First-principles data

WNi4 [R-3m], on the lattice of WPd4 by PBEsol+DMFT -> coefficient of the T-linear term in the electronic heat capacity 60.00 mJ/(mol K²)
LaFe2Si [P63/mmc] by PBEsol+DMFT -> coefficient of the T-linear term in the electronic heat capacity 61.60 mJ/(mol K²)
Mg2ZrIn [P4/mmm] by r2SCAN meta-GGA -> convex hull distance ΔE_hull 0.0 meV/atom, E_coh per atom 3.14 eV per atom, electronic DOS g(EF) 0.46 per eV per atom, bare Sommerfeld coefficient 4.36 mJ/(mol K²), mass per unit volume 4.94 g/cm^3
ScAu7Zn5 [Imm2] by r2SCAN meta-GGA -> convex hull distance ΔE_hull 57 meV/atom, E_coh per atom 3.04 eV per atom, electronic DOS g(EF) 0.36 per eV per atom, bare Sommerfeld coefficient 10.9 mJ/(mol K²), mass per unit volume 13.35 g/cm^3, formation energy per atom including spin-orbit coupling -0.332 eV per atom
LaZn2PN4 [I-42m], temperature: 300 by PET-OMat, anharmonic (SCPH), at 300 K, on a structure that the potential relaxed and DFT didn't -> V(300 K) from SCPH with an ML potential 12.35 A^3/atom, MLP-based SCPH phonon entropy Sph at 300 K 157.6 J/(mol K)
AgCN4H4 [P-1] by r²SCAN+rVV10 -> constant-volume heat capacity at 50 K 36 J/(mol K), constant-volume heat capacity at 100 K 65 J/(mol K), constant-volume heat capacity at 200 K 96 J/(mol K), constant-volume heat capacity at 298 K 117 J/(mol K), constant-volume heat capacity at 600 K 164 J/(mol K), constant-volume heat capacity at 1000 K 198 J/(mol K)
V3Os5CuGe [R3m], element: Ge by r²SCAN, harmonic, at constant volume -> isochoric heat capacity at 298 K from r2SCAN harmonic lattice dynamics 232 J/(mol K)
CaRhB [P4/nmm] by r²SCAN+rVV10 -> convex hull distance ΔE_hull 51 meV/atom, E_coh per atom 5.29 eV per atom, electronic DOS g(EF) 0.17 per eV per atom, bare Sommerfeld coefficient 1.20 mJ/(mol K²), mass per unit volume 4.38 g/cm^3
LiPaPt6 [P4/mmm] by r2SCAN meta-GGA -> convex hull distance ΔE_hull 0.0 meV/atom, E_coh per atom 6.07 eV per atom, electronic DOS g(EF) 0.70 per eV per atom, bare Sommerfeld coefficient 13.28 mJ/(mol K²), mass per unit volume 18.03 g/cm^3, formation energy per atom including spin-orbit coupling -0.800 eV per atom
Sc7Zr3 [C2/m] by r2SCAN meta-GGA -> convex hull distance ΔE_hull 74 meV/atom, E_coh per atom 4.46 eV per atom, electronic DOS g(EF) 1.16 per eV per atom, bare Sommerfeld coefficient 27.3 mJ/(mol K²), mass per unit volume 4.04 g/cm^3
MgCu4Au5 [P4/mmm] by r2SCAN meta-GGA -> convex hull distance ΔE_hull 28 meV/atom, E_coh per atom 3.60 eV per atom, electronic DOS g(EF) 0.27 per eV per atom, bare Sommerfeld coefficient 6.3 mJ/(mol K²), mass per unit volume 13.92 g/cm^3, formation energy per atom including spin-orbit coupling -0.174 eV per atom
Sr2Ni3 [Immm] by PBEsol+DMFT -> coefficient of the T-linear term in the electronic heat capacity 10.375 mJ/(mol K²)
Ti2FeIr2PdAl2 [P-4m2] by PBEsol+DMFT -> coefficient of the T-linear term in the electronic heat capacity 19.960 mJ/(mol K²)
amorphous In61Si28Sn11 oxide by r²SCAN+rVV10 (remark: a learned potential made the glass) -> vibrational entropy at 300 K 2.36 k_B per atom, zero-point vibrational energy (ZPVE) 74.7 meV/atom
Ti8C2N [C2/m] by r2SCAN meta-GGA -> convex hull distance ΔE_hull 93 meV/atom, E_coh per atom 5.94 eV per atom, electronic DOS g(EF) 0.66 per eV per atom, bare Sommerfeld coefficient 17.1 mJ/(mol K²), mass per unit volume 4.58 g/cm^3
La3MgCu2 [P4/mmm] by r2SCAN meta-GGA -> convex hull distance ΔE_hull 42 meV/atom, E_coh per atom 3.66 eV per atom, electronic DOS g(EF) 0.89 per eV per atom, bare Sommerfeld coefficient 12.54 mJ/(mol K²), mass per unit volume 5.90 g/cm^3
La3Mg2Pd6 [Im-3m] by r2SCAN meta-GGA -> convex hull distance ΔE_hull 50 meV/atom, E_coh per atom 4.38 eV per atom, electronic DOS g(EF) 0.48 per eV per atom, bare Sommerfeld coefficient 12.4 mJ/(mol K²), mass per unit volume 7.77 g/cm^3
Rh2CoAl3 [Cmmm] by PBEsol+DMFT -> coefficient of the T-linear term in the electronic heat capacity 5.940 mJ/(mol K²)
ZrVSi [I4/mmm] by r2SCAN meta-GGA -> convex hull distance ΔE_hull 13 meV/atom, E_coh per atom 5.81 eV per atom, electronic DOS g(EF) 0.42 per eV per atom, bare Sommerfeld coefficient 3.00 mJ/(mol K²), mass per unit volume 5.73 g/cm^3
La2Zn4Ga3Si [P-4m2] by r2SCAN meta-GGA -> convex hull distance ΔE_hull 32 meV/atom, E_coh per atom 3.23 eV per atom, electronic DOS g(EF) 0.30 per eV per atom, bare Sommerfeld coefficient 7.1 mJ/(mol K²), mass per unit volume 6.68 g/cm^3
ScMg2Ag2 [Cmmm] by r2SCAN meta-GGA -> convex hull distance ΔE_hull 81 meV/atom, E_coh per atom 2.77 eV per atom, electronic DOS g(EF) 0.47 per eV per atom, bare Sommerfeld coefficient 5.55 mJ/(mol K²), mass per unit volume 4.95 g/cm^3
MoGeSi [P4/nmm] by PBEsol+DMFT -> coefficient of the T-linear term in the electronic heat capacity 1.029 mJ/(mol K²)
CaMg3Rh4 [P4/mmm] by r2SCAN meta-GGA -> convex hull distance ΔE_hull 82 meV/atom, E_coh per atom 4.00 eV per atom, electronic DOS g(EF) 0.49 per eV per atom, bare Sommerfeld coefficient 9.20 mJ/(mol K²), mass per unit volume 6.85 g/cm^3
Na2Sn4O9 [P-3c1], element: Na by r²SCAN+rVV10, harmonic -> high-to-low edge ratio of the lowest-lying vibrational band gap at the r2SCAN level (1 if no gap opens) 1.04, zero-point energy EZP from r2SCAN phonons 66.9 meV/atom, lattice vibrational entropy (r2SCAN, T = 298 K) 278 J/(mol K), Na phonon band center from r2SCAN 246 cm^-1, r²SCAN average force constant of sodium 88 N/m, RMS displacement of Na along one axis at 0 K (r2SCAN) 0.0571 Å